Simulation summary

1. RhSbS$_3$ (space group Pnma), point defect Rh$_\text{Sb}$: r2SCAN with HSE06 band edges ZPL energy for electron capture by the 0 charge state 0.65 eV, reorganisation energy λ for electron capture by a centre of charge 0 0.54 eV, mean phonon energy E$_{ph}$ for capture of an electron by the 0 charge state 13 meV, classical NMP barrier (e⁻ capture, initial charge state 0) 0.01 eV
2. PdDy2BaO5 (space group P4/mbm, tetragonal), nitrogen atom occupying an oxygen lattice site (N_O), 8k site at (0.36, 0.86, 0.26): r2SCAN with HSE06 band edges ZPL energy for electron capture by the 0 charge state 2.09 eV, reorganisation energy λ for electron capture by a centre of charge 0 0.68 eV, mean phonon energy E$_{ph}$ for capture of an electron by the 0 charge state 52 meV, lower bound on the HR factor for electron capture at charge 0 13.1, photoluminescence peak energy for radiative recombination of a conduction-band electron with the defect in charge state 0 1.41 eV
3. t-VLaO$_4$, point defect F$_\text{O}$: r2SCAN with HSE06 band edges ZPL for capture of a valence-band hole (initial charge state 0) 3.43 eV, reorganisation energy λ for hole capture by a centre of charge 0 1.14 eV, mean phonon energy E$_{ph}$ for capture of a hole by the 0 charge state 81 meV, Huang–Rhys factor S (lower bound, hole capture, q = 0) 14.1, classical hole capture barrier (q = 0) 1.15 eV, luminescence band maximum for radiative capture of a hole by the defect with charge 0 2.29 eV
4. C$_9$H$_7$NO$_4$Zn (space group C2/c), point defect S$_\text{O}$, 8f lattice site located at 0.21, 0.01, 0.3: r2SCAN+rVV10 with HSE06 band edges ZPL energy for electron capture by the +1 charge state 3.78 eV, reorganisation energy λ for electron capture by a centre of charge +1 1.09 eV, mean phonon energy E$_{ph}$ for capture of an electron by the +1 charge state 64 meV, classical NMP barrier (e⁻ capture, initial charge state +1) 1.67 eV, photoluminescence peak energy for radiative recombination of a conduction-band electron with the defect in charge state +1 2.69 eV, emission FWHM at room temperature for electron capture in charge state +1 0.67 eV
5. cubic AlAs, point defect Ti$_\text{Al}$: HSE06 ZPL energy for electron capture by the +1 charge state 1.38 eV, reorganisation energy λ for electron capture by a centre of charge +1 0.19 eV, mean phonon energy E$_{ph}$ for capture of an electron by the +1 charge state 38 meV, lower bound on the HR factor for electron capture at charge +1 4.9, classical NMP barrier (e⁻ capture, initial charge state +1) 1.91 eV, photoluminescence peak energy for radiative recombination of a conduction-band electron with the defect in charge state +1 1.19 eV
6. diamond (C), point defect Ga$_\text{C}$: r2SCAN with HSE06 band edges (remark: further charges may be stable) ZPL energy for electron capture by the 0 charge state 3.99 eV, mean phonon energy E$_{ph}$ for capture of an electron by the 0 charge state 140 meV
7. SrBe3O4 (space group P-62c), Li on Sr's site: r2SCAN with HSE06 band edges (remark: further charges may be stable) ZPL energy for electron capture by the 0 charge state 4.11 eV, reorganisation energy λ for electron capture by a centre of charge 0 1.24 eV, mean phonon energy E$_{ph}$ for capture of an electron by the 0 charge state 83 meV, lower bound on the HR factor for electron capture at charge 0 14.9, classical NMP barrier (e⁻ capture, initial charge state 0) 1.66 eV, photoluminescence peak energy for radiative recombination of a conduction-band electron with the defect in charge state 0 2.87 eV
8. Ag$_2$CaO$_4$ (space group I4$_1$/a), point defect Ca$_\text{i}$: r2SCAN with HSE06 band edges (remark: further charges may be stable) ZPL for capture of a valence-band hole (initial charge state +1) 1.27 eV, reorganisation energy λ for hole capture by a centre of charge +1 0.49 eV, luminescence band maximum for radiative capture of a hole by the defect with charge +1 0.79 eV, emission linewidth at room temperature for hole capture by the +1 charge state 0.39 eV
9. V$_2$Te$_2$O$_9$ (space group P2$_1$/c), point defect Sb$_\text{Te}$, 4e site (0.46, 0.22, 0.56): r2SCAN with HSE06 band edges ZPL energy for electron capture by the 0 charge state 2.19 eV, reorganisation energy λ for electron capture by a centre of charge 0 0.77 eV, mean phonon energy E$_{ph}$ for capture of an electron by the 0 charge state 66 meV, lower bound on the HR factor for electron capture at charge 0 11.7, classical NMP barrier (e⁻ capture, initial charge state 0) 0.65 eV, photoluminescence peak energy for radiative recombination of a conduction-band electron with the defect in charge state 0 1.42 eV
10. LaGeBO$_5$ stillwellite (space group P3$_1$), point defect Ge$_\text{La}$: r2SCAN with HSE06 band edges ZPL energy for electron capture by the +1 charge state 3.87 eV, reorganisation energy λ for electron capture by a centre of charge +1 1.71 eV, mean phonon energy E$_{ph}$ for capture of an electron by the +1 charge state 56 meV, lower bound on the HR factor for electron capture at charge +1 30.5, photoluminescence peak energy for radiative recombination of a conduction-band electron with the defect in charge state +1 2.15 eV
11. inverse spinel SnZn$_2$O$_4$ (space group Imma), point defect O$_\text{i}$: r2SCAN with HSE06 band edges ZPL energy for electron capture by the +1 charge state 1.70 eV, reorganisation energy λ for electron capture by a centre of charge +1 0.88 eV, mean phonon energy E$_{ph}$ for capture of an electron by the +1 charge state 85 meV, lower bound on the HR factor for electron capture at charge +1 10.4, classical NMP barrier (e⁻ capture, initial charge state +1) 0.19 eV, photoluminescence peak energy for radiative recombination of a conduction-band electron with the defect in charge state +1 0.82 eV
12. CuPt-ordered InGaP2 (space group R3m), P vacancy, site 3a at 0 0 0.62: r2SCAN with HSE06 band edges ZPL for capture of a valence-band hole (initial charge state 0) 0.87 eV, reorganisation energy λ for hole capture by a centre of charge 0 0.22 eV, mean phonon energy E$_{ph}$ for capture of a hole by the 0 charge state 23 meV, Huang–Rhys factor S (lower bound, hole capture, q = 0) 9.7, classical hole capture barrier (q = 0) 0.48 eV, luminescence band maximum for radiative capture of a hole by the defect with charge 0 0.65 eV
13. ZnCd$_3$O$_4$ (space group Pmn2$_1$), point defect v$_\text{Cd}$, on the 2a site, fractional coordinates 0, 0.16, 0: r2SCAN with HSE06 band edges (remark: further charges may be stable) ZPL for capture of a valence-band hole (initial charge state +1) 0.80 eV, reorganisation energy λ for hole capture by a centre of charge +1 1.03 eV
14. SrSiO$_3$ (space group Pm$\bar{3}$m), point defect Co$_\text{Sr}$: r2SCAN with HSE06 band edges (remark: further charges may be stable) ZPL energy for electron capture by the +1 charge state 3.66 eV, reorganisation energy λ for electron capture by a centre of charge +1 1.70 eV, mean phonon energy E$_{ph}$ for capture of an electron by the +1 charge state 71 meV, lower bound on the HR factor for electron capture at charge +1 23.9, photoluminescence peak energy for radiative recombination of a conduction-band electron with the defect in charge state +1 1.96 eV
15. Sn$_2$ZnMgAs$_4$ (space group I$\bar{4}$), point defect v$_\text{As}$: r2SCAN+rVV10 with HSE06 band edges ZPL for capture of a valence-band hole (initial charge state -1) 0.56 eV, reorganisation energy λ for hole capture by a centre of charge -1 0.13 eV, mean phonon energy E$_{ph}$ for capture of a hole by the -1 charge state 17 meV, Huang–Rhys factor S (lower bound, hole capture, q = -1) 7.8, classical hole capture barrier (q = -1) 0.34 eV, luminescence band maximum for radiative capture of a hole by the defect with charge -1 0.42 eV
16. rhombohedral BiI$_3$, point defect Li$_\text{i}$: r2SCAN+rVV10 with HSE06 band edges (remark: further charges may be stable) ZPL for capture of a valence-band hole (initial charge state 0) 2.46 eV, reorganisation energy λ for hole capture by a centre of charge 0 0.70 eV, mean phonon energy E$_{ph}$ for capture of a hole by the 0 charge state 10 meV, Huang–Rhys factor S (lower bound, hole capture, q = 0) 72.3, classical hole capture barrier (q = 0) 1.12 eV, luminescence band maximum for radiative capture of a hole by the defect with charge 0 1.77 eV
17. orthorhombic As$_2$O$_5$, point defect W$_\text{As}$, on the 4a site, fractional coordinates 0.12, 0.65, 0.9: r2SCAN with HSE06 band edges (remark: further charges may be stable) ZPL for capture of a valence-band hole (initial charge state 0) 2.84 eV, reorganisation energy λ for hole capture by a centre of charge 0 0.78 eV, mean phonon energy E$_{ph}$ for capture of a hole by the 0 charge state 94 meV, Huang–Rhys factor S (lower bound, hole capture, q = 0) 8.3, classical hole capture barrier (q = 0) 1.36 eV, luminescence band maximum for radiative capture of a hole by the defect with charge 0 2.06 eV
18. PbB$_4$O$_7$ (space group Pmn2$_1$), point defect O$_\text{i}$: r2SCAN with HSE06 band edges ZPL energy for electron capture by the +1 charge state 4.76 eV, reorganisation energy λ for electron capture by a centre of charge +1 1.05 eV, photoluminescence peak energy for radiative recombination of a conduction-band electron with the defect in charge state +1 3.71 eV, emission FWHM at room temperature for electron capture in charge state +1 0.71 eV
19. Al7BN8 (space group Cm), Zr on Al's site, site 4b at 0.34 0.24 0.17: HSE06 (remark: further charges may be stable) ZPL for capture of a valence-band hole (initial charge state 0) 3.67 eV, reorganisation energy λ for hole capture by a centre of charge 0 0.95 eV, mean phonon energy E$_{ph}$ for capture of a hole by the 0 charge state 86 meV, Huang–Rhys factor S (lower bound, hole capture, q = 0) 11.0, classical hole capture barrier (q = 0) 1.96 eV, luminescence band maximum for radiative capture of a hole by the defect with charge 0 2.72 eV
20. cubic Sc2O3 (space group Ia-3), Cl on O's site: HSE06 ZPL for capture of a valence-band hole (initial charge state 0) 5.07 eV, reorganisation energy λ for hole capture by a centre of charge 0 1.11 eV, mean phonon energy E$_{ph}$ for capture of a hole by the 0 charge state 62 meV, Huang–Rhys factor S (lower bound, hole capture, q = 0) 18.0, classical hole capture barrier (q = 0) 3.52 eV, luminescence band maximum for radiative capture of a hole by the defect with charge 0 3.96 eV
21. Cs$_3$B$_6$H$_{12}$Se$_4$Br (space group P6$_3$mc), point defect H$_\text{i}$: r2SCAN with HSE06 band edges ZPL energy for electron capture by the 0 charge state 3.45 eV, reorganisation energy λ for electron capture by a centre of charge 0 1.25 eV, mean phonon energy E$_{ph}$ for capture of an electron by the 0 charge state 134 meV, classical NMP barrier (e⁻ capture, initial charge state 0) 0.96 eV, photoluminescence peak energy for radiative recombination of a conduction-band electron with the defect in charge state 0 2.19 eV, emission FWHM at room temperature for electron capture in charge state 0 0.97 eV
22. U$_3$CdNa$_4$N$_8$ (space group R$\bar{3}$m), point defect Eu$_\text{Na}$, on the 3a site, fractional coordinates 0, 0, 0: r2SCAN with HSE06 band edges (remark: further charges may be stable) ZPL energy for electron capture by the +2 charge state 1.30 eV, reorganisation energy λ for electron capture by a centre of charge +2 0.20 eV, photoluminescence peak energy for radiative recombination of a conduction-band electron with the defect in charge state +2 1.10 eV, emission FWHM at room temperature for electron capture in charge state +2 0.24 eV
23. wurtzite AlN (space group P63mc), Au on Al's site: HSE06 ZPL energy for electron capture by the -1 charge state 2.81 eV, reorganisation energy λ for electron capture by a centre of charge -1 0.69 eV, mean phonon energy E$_{ph}$ for capture of an electron by the -1 charge state 73 meV, lower bound on the HR factor for electron capture at charge -1 9.4, classical NMP barrier (e⁻ capture, initial charge state -1) 1.62 eV, photoluminescence peak energy for radiative recombination of a conduction-band electron with the defect in charge state -1 2.12 eV
24. NbSeCl$_3$ (space group P2/c), point defect O$_\text{Cl}$, 4g site at (0.25, 0.05, 0.8): r2SCAN+rVV10 with HSE06 band edges ZPL for capture of a valence-band hole (initial charge state -1) 1.16 eV
25. zinc-blende AlP (space group F$\bar{4}$3m), point defect P$_\text{Al}$: DD-RSH-CAM ZPL for capture of a valence-band hole (initial charge state +1) 1.39 eV, reorganisation energy λ for hole capture by a centre of charge +1 0.33 eV, mean phonon energy E$_{ph}$ for capture of a hole by the +1 charge state 43 meV, Huang–Rhys factor S (lower bound, hole capture, q = +1) 7.8, classical hole capture barrier (q = +1) 0.84 eV, luminescence band maximum for radiative capture of a hole by the defect with charge +1 1.06 eV
26. Cu$_3$BiS$_3$ (space group P2$_1$2$_1$2$_1$), point defect Cr$_\text{Cu}$, on the 4a site, fractional coordinates 0.06, 0.17, 0.6: r2SCAN with HSE06 band edges ZPL for capture of a valence-band hole (initial charge state 0) 0.99 eV, reorganisation energy λ for hole capture by a centre of charge 0 0.23 eV, mean phonon energy E$_{ph}$ for capture of a hole by the 0 charge state 21 meV, Huang–Rhys factor S (lower bound, hole capture, q = 0) 11.1, classical hole capture barrier (q = 0) 0.63 eV, luminescence band maximum for radiative capture of a hole by the defect with charge 0 0.76 eV
27. CaBa$_2$Te$_3$ (space group P$\bar{3}$m1), point defect K$_\text{Ba}$: r2SCAN+rVV10 with HSE06 band edges (remark: further charges may be stable) ZPL energy for electron capture by the 0 charge state 1.97 eV, reorganisation energy λ for electron capture by a centre of charge 0 0.35 eV, mean phonon energy E$_{ph}$ for capture of an electron by the 0 charge state 17 meV, lower bound on the HR factor for electron capture at charge 0 21.1, classical NMP barrier (e⁻ capture, initial charge state 0) 1.89 eV, photoluminescence peak energy for radiative recombination of a conduction-band electron with the defect in charge state 0 1.62 eV
28. Ge$_7$Si$_9$ (space group Pm), point defect v$_\text{Ge}$, on the 1a site, fractional coordinates 0.63, 0, 0.63: r2SCAN with HSE06 band edges ZPL for capture of a valence-band hole (initial charge state -2) 0.80 eV, reorganisation energy λ for hole capture by a centre of charge -2 0.15 eV, mean phonon energy E$_{ph}$ for capture of a hole by the -2 charge state 24 meV, Huang–Rhys factor S (lower bound, hole capture, q = -2) 6.1, classical hole capture barrier (q = -2) 0.74 eV, luminescence band maximum for radiative capture of a hole by the defect with charge -2 0.66 eV
29. AlYO$_3$ (space group Pnma), point defect Eu$_\text{Y}$: HSE06 ZPL for capture of a valence-band hole (initial charge state -1) 4.20 eV, reorganisation energy λ for hole capture by a centre of charge -1 1.07 eV, mean phonon energy E$_{ph}$ for capture of a hole by the -1 charge state 70 meV, Huang–Rhys factor S (lower bound, hole capture, q = -1) 15.4, luminescence band maximum for radiative capture of a hole by the defect with charge -1 3.13 eV
30. Ba3Al3As5 (space group R-3c), As on Al's site, site 36f at 0.03 0.48 0.05: r2SCAN+rVV10 with HSE06 band edges ZPL for capture of a valence-band hole (initial charge state -1) 1.22 eV, reorganisation energy λ for hole capture by a centre of charge -1 0.46 eV, mean phonon energy E$_{ph}$ for capture of a hole by the -1 charge state 20 meV, Huang–Rhys factor S (lower bound, hole capture, q = -1) 23.1, classical hole capture barrier (q = -1) 0.31 eV, luminescence band maximum for radiative capture of a hole by the defect with charge -1 0.76 eV
31. BeCdSn2As4 (space group I-4), Cd vacancy: r2SCAN+rVV10 with HSE06 band edges (remark: further charges may be stable) ZPL energy for electron capture by the 0 charge state 0.54 eV, reorganisation energy λ for electron capture by a centre of charge 0 1.04 eV
32. aragonite-type PrBO$_3$, point defect Si$_\text{B}$: r2SCAN with HSE06 band edges ZPL for capture of a valence-band hole (initial charge state 0) 3.70 eV, reorganisation energy λ for hole capture by a centre of charge 0 1.61 eV, mean phonon energy E$_{ph}$ for capture of a hole by the 0 charge state 74 meV, Huang–Rhys factor S (lower bound, hole capture, q = 0) 21.8, classical hole capture barrier (q = 0) 0.67 eV, luminescence band maximum for radiative capture of a hole by the defect with charge 0 2.08 eV